{"compound": "barium monoferrite (BaFe2S4)", "method": "CHGNet 0.3.0 (machine-learned potential)", "unit-cell volume [Å³]": 294.2, "number of formula units Z": 2}
{"compound": "monoclinic Ga1 In1 N4 Sc2", "space_group": "No. 10", "method": "PBE", "unit-cell volume [Å³]": 91.63, "number of formula units Z": 1}
{"compound": "Rb3Li2I5", "space_group": "Immm", "method": "mBEEF", "unit-cell volume [Å³]": 798.3, "number of formula units Z": 2}
{"compound": "tetragonal Ca1 Ge1 S4 Zn1", "space_group": "No. 82", "method": "vdW-DF-cx", "unit-cell volume (14 atoms) [Å³]": 304.7}
{"compound": "Ag4Se3", "space_group": "R-3m", "method": "PET-OMat-S (machine-learned potential)", "unit-cell volume (hexagonal axes) [Å³]": 450.2, "number of formula units Z": 3}
{"compound": "Zr2TiSe3H3I3", "space_group": "Cm", "method": "LDA", "unit-cell volume (Z = 2) [Å³]": 454.5}
{"compound": "monoclinic Al1 Y2 Zn3", "space_group": "No. 8", "method": "SG4", "unit-cell volume (Z = 2) [Å³]": 234.7}
{"compound": "orthorhombic Mg1 N4 Nb2", "space_group": "No. 46", "method": "r2SCAN", "unit-cell volume [Å³]": 346.6, "number of formula units Z": 4, "volume per atom [Å³]": 12.38}
{"compound": "orthorhombic Np2 O6 Pa1", "space_group": "No. 71", "method": "r2SCAN+U", "unit-cell volume (18 atoms) [Å³]": 244.4}
{"compound": "hexagonal N2 Sc1 Ta1", "space_group": "No. 194", "method": "PBE", "unit-cell volume (8 atoms) [Å³]": 86.70}
{"compound": "rhombohedral Cs1 Cu1 F2", "space_group": "No. 166", "method": "PET-MAD-S 1.6 (machine-learned potential)", "unit-cell volume (hexagonal axes, 12 atoms) [Å³]": 204.1}
{"compound": "orthorhombic Na1 S1", "space_group": "No. 64", "method": "PBEsol", "unit-cell volume (16 atoms) [Å³]": 350.9}